{"formula": "Ba6AuZn5", "sg": "Cmmm", "xc": "r2SCAN meta-GGA", "optical dielectric constant (real part, 633 nm)": -1.8, "imaginary permittivity ε″ at 633 nm": 11}
{"formula": "C16H20FeLiN", "sg": "P-1", "xc": "r2SCAN+rVV10", "valence-band separation E_v1 − E_v2 [eV]": 0.06}
{"formula": "HfCdTeO₆", "sg": "P3̄1c", "xc": "r2SCAN meta-GGA", "Cd-site V_zz [×10²¹ V/m²]": 0.78, "electric field gradient asymmetry η at the cadmium nucleus": 0.00, "Hf-site V_zz [×10²¹ V/m²]": 23.7, "electric field gradient asymmetry η at the hafnium nucleus": 0.00, "size of the Hf NMR quadrupolar coupling C_Q [MHz]": 1932, "highest nuclear quadrupole resonance frequency of hafnium [MHz]": 414}
{"formula": "lithium niobate-structured LiNbO₃(112̄0)/Cu₃Au(111) interface", "xc": "r2SCAN+rVV10 with HSE06 band edges", "n-SBH [eV]": 0.875}